Simulation summary

1. Ir(111) on BAs(110) (zinc blende structure): r2SCAN+rVV10 interface spacing 1.79 Å
2. Cr4 F9 O3 (space group P1): r2SCAN+U C11 111 GPa, C12 13.4 GPa, C13 9.1 GPa, C22 162 GPa, C23 51.0 GPa, C33 91.8 GPa
3. H1 La1 Te1 (space group P-6m2): r2SCAN principal component of the electric field gradient at the lanthanum site 4.46 ×10²¹ V/m², EFG asymmetry (La) 0.00, size of the La NMR quadrupolar coupling C$_Q$ 22.2 MHz, frequency of the uppermost La NQR line 4.76 MHz, principal component of the electric field gradient at the hydrogen site -0.33 ×10²¹ V/m², EFG asymmetry (H) 0.00
4. C16H17ClN4OS (space group P-1): r2SCAN+rVV10 shortest C–Cl distance 1.74 Å
5. LaZn(100)/ZnGa$_2$S$_4$(100) contact: r2SCAN+rVV10 with HSE06 band edges (remark: this method failed a lab check: a barrier's change between two metals on one substrate) n-type Schottky barrier 0.901 eV, p-type Schottky barrier 2.67 eV
6. Al4 Ni1 Pt1 Y2 (space group Amm2): r2SCAN bulk modulus K 100 GPa
7. TiAl2 (space group Pmmn), (100) surface, 4.6 Å film: TM density of states N(E) averaged over approximately E$_F$ ± 0.2 eV 1.126 states/eV per atom
8. TiRhAs (space group F-43m): MACE-MPA-0 (machine-learned potential) lowest zone-centre optic mode frequency (negative when imaginary) 170.7 cm⁻¹
9. ZnNi4O5 (space group C2/m): r2SCAN+U theoretical density 6.81 g/cm^3, signed distance to the hull of all other phases (positive above) 25 meV/atom
10. chalcopyrite MgSiAs$_2$ (space group I-42d), O-on-As substitution (OAs), at the defect's most favorable μ limit: r2SCAN with HSE06 band edges defect formation energy at mid-gap 2.29 eV
11. a-Al$_{0.92}$Hf$_{0.08}$O$_{0.62}$N$_{0.62}$: r2SCAN+rVV10 (remark: a learned potential made the glass; this method failed its lab check; its conductivities tend to be low) Allen-Feldman thermal conductivity at 100 K 0.468 W/m-K, Allen-Feldman thermal conductivity at 150 K 0.768 W/m-K, Allen-Feldman thermal conductivity at 200 K 1.00 W/m-K, Allen-Feldman thermal conductivity at 250 K 1.18 W/m-K, Allen-Feldman thermal conductivity at 400 K 1.47 W/m-K, Allen-Feldman thermal conductivity at 500 K 1.56 W/m-K
12. Cr1 Mn2 Te4 (space group Imma): r2SCAN+rVV10 avg. Bader charge (Mn) 0.96 e, avg. Bader charge (Cr) 0.98 e, avg. Bader charge (Te) -0.73 e
13. Pt(100)/trigonal La$_2$O$_3$(01-11) interface, coincidence cell 4: r2SCAN+rVV10 (remark: this method failed a lab check: work of separation) separation work 1.51 J/m2
14. In$_{0.8125}$Ga$_{0.1875}$As$_{0.875}$Sb$_{0.125}$/InSb$_{0.4375}$As$_{0.5625}$ interface, strained to InP$_{0.5}$Sb$_{0.5}$ (001): HSE06 + spin-orbit coupling (remark: a layer has next to no gap) barrier height for electrons going from In0.8125Ga0.1875As0.875Sb0.125 to InSb0.4375As0.5625 0.197 eV, barrier height for holes going from In0.8125Ga0.1875As0.875Sb0.125 to InSb0.4375As0.5625 -0.147 eV, calculated band gap E$_g$ of In$_{0.8125}$Ga$_{0.1875}$As$_{0.875}$Sb$_{0.125}$ -0.016 eV, calculated band gap E$_g$ of InSb0.4375As0.5625 0.034 eV
15. CsLiS (space group P-6m2): HSE12 calculated minimum direct band gap 3.797 eV
16. Tl3CeY3Se8 (space group R-3m): r2SCAN+rVV10 principal component of the electric field gradient at the thallium site -6.14 ×10²¹ V/m², EFG asymmetry (Tl) 0.05, principal component of the electric field gradient at the yttrium site 1.18 ×10²¹ V/m², EFG asymmetry (Y) 0.27
17. MgZrRhPd (space group F-43m): r2SCAN avg. Bader vol. (Mg) 5.5 Å³, avg. Bader vol. (Zr) 13.4 Å³, avg. Bader vol. (Rh) 24.8 Å³, avg. Bader vol. (Pd) 23.2 Å³
18. F6 Mn1 Na2 (space group P-31m): PET-OMat-S (machine-learned potential) bulk modulus K 44 GPa
19. KNbO3/Ca0.5Pb0.5Hf0.5Ti0.5O3 on SrTiO3(001): a dielectric-dependent hybrid + spin-orbit coupling (remark: this method failed a lab check: barrier for electrons) barrier height for electrons going from KNbO$_3$ to Ca$_{0.5}$Pb$_{0.5}$Hf$_{0.5}$Ti$_{0.5}$O$_3$ 1.435 eV
20. Ce1 Nb2 Sb4 (space group Cmmm): r2SCAN+rVV10 magnetic moment 0.00 μB/atom
21. ordered SbTe$_{0.5}$Se$_{2.5}$ (space group Cmcm): r2SCAN+rVV10 shortest Te–Se distance 2.54 Å, shortest Sb–Se distance 2.64 Å
22. O8 Sr2 Tc3 (102) surface (space group Cmmm): r2SCAN surface energy per unit area 1.54 J/m2
23. Tl2Ni(CN)4 (space group P21/c): r2SCAN m$_h$* along b 2.6 mₑ, hole effective mass at 7° from the normal to the ab plane 5.3 mₑ, m$_h$ at 7° to [100] 6.0 mₑ
24. Ga2 Pt3 Tm1 (space group P6$_3$/mmc), neutral Ga vacancy (VGa), in the gallium-rich limit: r2SCAN formation energy 1.83 eV